Computed values

r²SCAN gives intermetallic YAuZnIn (F-43m) an ε2^inter(3 eV) of 10 and an ε2^inter(5 eV) of 6.0.
r²SCAN predicts that Ti5BSb3 (P63/mcm) has an ε2^inter(3 eV) of 15 and an ε2^inter(5 eV) of 11.